First-principles data

- BaNdSn2S6 [Pmc21]: DFT-r2SCAN 5p orbital population per Ba atom (occupied states) 6.0, centroid of the occupied Ba 5p PDOS (E_VBM = 0) -12.50 eV, 5d orbital population per Nd atom (occupied states) 1.8, 5s orbital population per Sn atom (occupied states) 1.4, centroid of the occupied Sn 5s PDOS (E_VBM = 0) -7.20 eV, 5p orbital population per Sn atom (occupied states) 1.9
- Cu2HgSiTe2S2 [C2], at 300 K: DFT-r2SCAN ω at 50% κ_ph accumulation (100 nm grains) 32 cm-1, ω at 90% κ_ph accumulation (100 nm grains) 84 cm-1